DFT results

SnSi3O8 (space group P2/m) by DFT (PBEsol) => cell volume (12 atoms) 107.8 Å³, volume per atom 8.981 Å³
SrCa(O2)2 (space group C2) by r2SCANh => cell volume 165.4 Å³, number of formula units Z 2
YB12 (space group Fm-3m) by PET-OMAD-S (machine-learned potential) => cell volume 415.0 Å³, number of atoms in the cell 52
VSn2 (space group I4/mcm) by DFT (PBEsol) => cell volume (12 atoms) 235.2 Å³
Ba<sub>4</sub>PdZn<sub>3</sub> (space group Pmm2, #25) by r2SCAN meta-GGA => cell volume 276.6 Å³, number of formula units Z 1, volume per atom 34.58 Å³
zircon-type yttrium orthovanadate by LAK => cell volume (Z = 4) 325.9 Å³
Ca<sub>2</sub>Fe<sub>2</sub>OS<sub>2</sub>F<sub>2</sub> (space group I4/mmm, #139) by PET-OMat-S (machine-learned potential) => cell volume (18 atoms) 282.8 Å³, volume per atom 15.71 Å³
RbKCa<sub>2</sub>F<sub>6</sub> (space group Fm-3m, #225) by DFT (PBE) => cell volume 725.3 Å³, number of formula units Z 4
TiNb4 (space group C2/m) by r2SCAN+rVV10 => cell volume 176.7 Å³, number of formula units Z 2
MgPd<sub>5</sub>P (space group P4/mmm, #123) by MS-B86bl => cell volume (7 atoms) 104.8 Å³
CrPt<sub>2</sub>Sn (space group Fm-3m, #225) by r2SCAN meta-GGA (remark: not the ground state) => cell volume (16 atoms) 264.5 Å³
YZrTe (space group P4/nmm, #129) by MACE-MPA-0 (machine-learned potential) => cell volume 151.1 Å³, number of formula units Z 2
Li2AgIrCl8 (space group P-1) by r2SCAN meta-GGA => cell volume (Z = 1) 275.2 Å³
TaVRu (space group I4mm, #107) by r2SCAN meta-GGA => cell volume 89.40 Å³, number of formula units Z 2
wulfenite (lead molybdate) by r2SCAN meta-GGA => cell volume (Z = 4) 359.2 Å³
hexagonal close-packed strontium by r2SCAN meta-GGA => cell volume 114.0 Å³, number of atoms in the cell 2, volume per atom 56.99 Å³
Nb<sub>4</sub>Ru (space group I4/m, #87) by HSE06 hybrid DFT => cell volume (Z = 2) 168.0 Å³
Eu<sub>10</sub>MgCd (space group I4/mmm, #139) by DFT (PBEsol) => cell volume 838.3 Å³, number of formula units Z 2
In<sub>3</sub>B<sub>2</sub>Sb<sub>5</sub> (space group I-4m2, #119) by r2SCAN meta-GGA => cell volume (Z = 2) 552.4 Å³
strontium disilicide (SrSi<sub>2</sub>) (space group P4<sub>3</sub>32, #212) by PET-OMat-S (machine-learned potential) => cell volume (12 atoms) 282.3 Å³
sodium beta-alumina (NaAl<sub>11</sub>O<sub>17</sub>) by HSEsol => cell volume (58 atoms) 601.5 Å³, volume per atom 10.37 Å³
Ga<sub>3</sub>P<sub>2</sub>As (space group P3m1, #156) by DFT (PBEsol) => cell volume (Z = 1) 125.5 Å³
Ba<sub>3</sub>IrO<sub>6</sub> (space group C2/m, #12) by r2SCAN meta-GGA => cell volume (20 atoms) 337.4 Å³
Cu<sub>2</sub>MnHfS<sub>4</sub> (space group Fmm2, #42) by r2SCAN meta-GGA => cell volume (Z = 4) 645.5 Å³
Tl<sub>3</sub>MnPu<sub>2</sub>Te<sub>6</sub> (space group C2/m, #12) by r2SCAN+rVV10 => cell volume 797.3 Å³, number of atoms in the cell 24, volume per atom 33.22 Å³
Zn3Si (space group P63/mmc) by HSE06 hybrid DFT => cell volume 126.4 Å³, number of formula units Z 2, volume per atom 15.79 Å³
HfTiRuFe (space group P4mm, #99) by PET-OMat-S (machine-learned potential) => cell volume 60.30 Å³, number of formula units Z 1, volume per atom 15.07 Å³
AuSbTe<sub>3</sub> (space group P2<sub>1</sub>/m, #11) by r2SCAN+rVV10 => cell volume (10 atoms) 278.6 Å³
CsBiMoSe<sub>5</sub> (space group P1, #1) by r2SCAN meta-GGA => cell volume 2118 Å³, number of formula units Z 8, volume per atom 33.09 Å³
MoAl<sub>2</sub> (space group I4/mmm, #139) by DFT (PBEsol) => cell volume (Z = 2) 90.48 Å³, volume per atom 15.08 Å³
AgInSnSe4 (space group I-4) by HSE06+D3 => cell volume (14 atoms) 373.9 Å³
Ag<sub>2</sub>MnSnTe<sub>4</sub> (space group I-42m, #121) by r2SCAN meta-GGA => cell volume 528.0 Å³, number of atoms in the cell 16